Crystal  Symmetry  Method  Result
chalcopyrite LiInTe2  I-42d  r²SCAN+rVV10  unit-cell volume 524.5 Å³; number of atoms in the cell 16; volume per atom 32.78 Å³
AgErS2  #166  r2SCAN  unit-cell volume (hexagonal axes, 12 atoms) 252.1 Å³
Na2AlBO4  I-4  vdW-DF2  unit cell volume (16 atoms) 174.9 Å³; volume per atom 10.93 Å³
Nb3AlN2  #194  r²SCAN+rVV10  cell volume (Z = 2) 156.7 Å³
InGaN2  R-3m  PBEsol  unit-cell volume (hexagonal axes, 12 atoms) 131.5 Å³
YMnWO6  Pna21  r2SCAN  unit-cell volume 415.1 Å³; number of atoms in the cell 36
Mg2CrN3  C2/c  PET-OMat-S (machine-learned potential)  conventional cell volume 271.5 Å³; number of formula units Z 4
LiGeSbTe3  Cm  r²SCAN+rVV10  conventional cell volume (12 atoms) 335.5 Å³
Pt2Ni3Si4  #156  r2SCAN  unit-cell volume 125.0 Å³; number of atoms in the cell 9
Nb4CrN5  #87  r²SCAN+rVV10  unit cell volume (Z = 2) 207.4 Å³; volume per atom 10.37 Å³
Sn2SiGe5  #8  GFN1-xTB (tight binding)  unit-cell volume 410.4 Å³; number of formula units Z 2
Sc6Sb5Te  C2/m  PBEsol  unit cell volume (Z = 2) 586.6 Å³; volume per atom 24.44 Å³
LiTiRhPb  F-43m  r2SCAN  unit cell volume 257.2 Å³; number of atoms in the cell 16
Sn4Se4I  #87  r²SCAN+rVV10  unit cell volume (Z = 2) 539.8 Å³; volume per atom 29.99 Å³
BaAuSi2P3  P21/m  SevenNet-0 (machine-learned potential)  unit-cell volume 344.9 Å³; number of atoms in the cell 14
rock-salt sodium fluoride  #225  r2SCAN  unit cell volume 96.96 Å³; number of atoms in the cell 8